1. CuFeO(AsO4) in No. 15, transition: Néel: r2SCAN fit to orders mean-field Néel temperature by the fit to orders 395 K, Curie-Weiss temperature by the fit to orders -366 K, magnon bandwidth by the fit to orders 111 meV, magnon speed by the fit to orders 23.6 km/s